Simulation summary

When a (101)-oriented surface of La3NiSi3 (space group Imm2) (outermost layer La, subsurface Ni and, on the other side, outermost layer Si, subsurface La, Si, La and Si) is calculated with DFT-r2SCAN, the avg. surface energy γs is 1.16 J m⁻² and the isotropic part of the mean tensile surface stress is 0.8 N/m.
When Zr2NiPt (space group Amm2) is calculated with DFT-r2SCAN, the stiffness coefficient c11 is 237 GPa, the stiffness coefficient c12 is 148 GPa, the stiffness coefficient c13 is 129 GPa, the stiffness coefficient c22 is 206 GPa, the stiffness coefficient c23 is 115 GPa and the stiffness coefficient c33 is 249 GPa.
When In4BAs3Sb2 (space group Cm) is calculated with SG4, the ΔEf is 0.06 eV per atom.
When Ga on Si's site next to a vacancy of Si in diamond cubic Si (space group Fd-3m) is calculated with DFT-HSE06, the (+1/0) level relative to the valence band maximum is 0.25 eV, the (+1/0) level's depth below the conduction band minimum is 0.89 eV, the (0/−1) level relative to the valence band maximum is 0.64 eV and the (0/−1) level's depth below the conduction band minimum is 0.50 eV.
We ran DFT-r2SCAN on Sr2Pt3GaSn4 (space group P-4m2) and found that its interband contribution to ε2 at 0.5 eV is 59, its interband contribution to ε2 at 0.75 eV is 36, its interband contribution to ε2 at 1 eV is 25, its interband contribution to ε2 at 1.25 eV is 28, its interband contribution to ε2 at 1.5 eV is 22 and its interband contribution to ε2 at 2 eV is 14.
We ran HSE06 with spin-orbit coupling where it matters, at 300 K on CaAl2Si2-type BaCd2As2 (space group P-3m1) and found that its m*_DOS,h (HSE06) is 0.29 m_0.
We ran v2-sregTM on a (110)-oriented surface of Pd4P (space group I41/a) (slab thickness = 7.2 Å) and found that its calculated VBM–CBM gap is 0.00 eV.
We ran r2SCAN+rVV10 on SiS2F12 (space group R-3) and found that its V/N is 12.9 A^3/atom.